DFT results

Re2W3B4C3 in #156 | r2SCAN meta-GGA | magnetic moment 0.00 μB/formula unit
Os2LiSi in #225 | r2SCAN meta-GGA | total magnetic moment 0.00 μB per formula unit
Ru2NaO4 in #2 | r2SCAN+rVV10 | net magnetic moment 0.00 μB/formula unit
CdGe2O5 in P-1 | r2SCAN meta-GGA | total spin moment per formula unit 0.00 μB
MnCl3 in #146 | r2SCAN+rVV10 | magnetic moment 0.00 μB/formula unit
NaFeClBr3 in P1 | r2SCAN meta-GGA | magnetic moment 0.00 μB per formula unit
AlOsO4 in #14 | PBEsol+SOC | total magnetic moment 0.40 μB/formula unit
VMo2HfO8 in #115 | r2SCAN meta-GGA (remark: another spin order may be lower) | magnetic moment per formula unit 1.75 μB
MoMn2CoO6 in #146 | r2SCAN+U | magnetic moment 7.0 μB per formula unit
Cr2RbHTe2 in #123 | r2SCAN+rVV10 | total spin moment 0.00 μB per formula unit
BeHgO2 in #199 | r2SCAN+rVV10 | magnetic moment 0.00 μB/formula unit
In5Pd4Co in #123 | DFT-LDA (remark: another spin order may be lower) | magnetic moment per formula unit 0.52 μB
BaSr4O5 in C2/m | PBE0 | net magnetic moment 0.00 μB/formula unit
RbAu4Sb4 in P42/nmc | r2SCAN+rVV10 | net magnetic moment 0.00 μB/formula unit
TlSbSeS in #11 | vdW-DF-cx | M_tot per f.u. 0.00 μ_B
double perovskite TaLa2LiO6 | HSE06 hybrid DFT | magnetic moment per formula unit 0.00 μB
TaNpBa2O6 in #12 | r2SCAN meta-GGA | magnetic moment 0.00 μB/formula unit
GeSi5 in P-3m1 | r2SCAN+rVV10 | magnetic moment 0.00 μB/formula unit
Nb2NiLaO7Cl in #123 | PBEsol+SOC (remark: another spin order may be lower) | net moment per formula unit 1.35 μB
CuSm2S in #63 | r2SCAN+rVV10 (remark: 4f moments left out) | total spin moment 0.00 μB per formula unit
L21 MnNi2Sb | GGA-PBE | total spin moment 4.00 μB per formula unit
Cu9Sr8BaKP9 in #160 | r2SCAN+rVV10 | total magnetic moment per formula unit 0.00 μB
FeCoN in #99 | r2SCAN meta-GGA (remark: the magnetic order is undecided) | magnetic moment per formula unit 0.00 μB
Zn2Ni9Fe in #123 | GGA-PBEsol | M_tot per f.u. 6.17 μ_B
Sn2O3 in #148 | HSE06 hybrid DFT | net moment per formula unit 0.00 μB
CsAlO4Te in #36 | r2SCAN meta-GGA | total magnetization 0.00 μB per formula unit
Al2Zn3Te6 in #146 | r2SCAN meta-GGA | total magnetic moment per formula unit 0.00 μB
Li4Rb2Te3 in #139 | r2SCAN meta-GGA | magnetic moment 0.00 μB per formula unit
In3Tl2LiF12 in #14 | r2SCAN+rVV10 | total spin moment 0.00 μB per formula unit
Mn3Sb in #63 | r2SCAN meta-GGA | total spin moment 0.00 μB/formula unit
AlMn2B2 MAB phase in #65 | DFT-LDA | magnetic moment 0.44 μB/formula unit
Mn2ScLuO6 in #164 | PW91 (remark: another spin order may be lower) | total magnetization 7.71 μB per formula unit